Computed values

Crystal; Space group; Method; Net magnetic moment [μB/formula unit]
ScPd2Sn2; Pmmn; DFT (r2SCAN); 0.00